First-principles data

r2SCAN predicts that AlGa2MgSr in I-4m2 has an absorption cross section per unit volume of a small sphere in water from 400 to 700 nm of 13 μm²/μm³ and an absorption cross section per unit volume of a small sphere in water from 700 to 1350 nm of 5.4 μm²/μm³. r2SCAN gives Hf2RhPd in C2/m an absorption cross section per unit volume of a small sphere in water from 400 to 700 nm of 16 μm²/μm³ and an absorption cross section per unit volume of a small sphere in water from 700 to 1350 nm of 5.6 μm²/μm³. r2SCAN+rVV10 predicts that Hg2TeSe in I-42d has an absorption cross section per unit volume of a small sphere in water from 400 to 700 nm of 13 μm²/μm³ and an absorption cross section per unit volume of a small sphere in water from 700 to 1350 nm of 2.8 μm²/μm³. r2SCAN+rVV10 predicts that BiSn2 in Fmmm has an absorption cross section per unit volume of a small sphere in water from 400 to 700 nm of 5.5 μm²/μm³ and an absorption cross section per unit volume of a small sphere in water from 700 to 1350 nm of 1.2 μm²/μm³.